Cu2HgSnO4 [#121] was studied in PBEsol, where its total spin moment equals 0.37 μB per formula unit.
Li3Pd5 [Cmmm] was studied in r2SCAN, where its magnetic moment equals 0.00 μB/formula unit.